DFT results

* orthorhombic InAlPAs [Pmm2]: PBEsol unit cell volume (4 atoms) 96.08 Å³